Calculated properties

1. amorphous Hf38Al29Y26Zr7 oxide: r2SCAN+rVV10 (remark: a learned potential made the glass) mass density 6.476 g/cm^3, Young's modulus (Y) 132.853 GPa, mean number of nearest neighbours around a cation 5.904, mean bond distance 2.101 angstrom, energy of formation -3.630 eV atom⁻¹